Q: What does DFT (r2SCAN) give for Hf2V3Ag (space group R-3m) (remark: doubtful)?
A: The phonon-limited in-plane resistivity ρ_ab at 300 K is 85.93 micro-ohm cm, the 300 K lattice-scattering resistivity along c is 95.89 micro-ohm cm, the λ_e-ph is 0.936 and the electron mean free path at 300 K is 1.454 nm.